DFT results

Compound & Space group & System & Functional & Frequency below which heat is carried in 100 nm grains (50%) [cm-1] & Frequency below which heat is carried in 100 nm grains (90%) [cm-1] \\
\hline
Ta3Ge & I-4 & temp. 300 K & DFT (r2SCAN) & 59 & 110 \\
SrZn2O3 & Immm & temp. 300 K & DFT (r2SCAN) & 94 & 296 \\